| Formula | Space group | Theory | Field gradient Vzz (Li) [×10²¹ V/m²] | Field gradient's asymmetry (Li) | Quadrupole coupling size (Li) [MHz] | Highest NQR line (Li) [MHz] | Field gradient Vzz (Bi) [×10²¹ V/m²] | Field gradient's asymmetry (Bi) |
|---|---|---|---|---|---|---|---|---|
| Na2LiBiBr6 | R3 | r²SCAN+rVV10 | 0.007 | 0.00 | 0.0064 | 0.0032 | 0.42 | 0.00 |